Computed values

crystal	case	theory	remark	maximum stable charge [e]	minimum stable charge [e]
4H-SiC	boron–boron defect pair (B(C)–B(C))	HSE06	shallow levels aren't counted	1	-2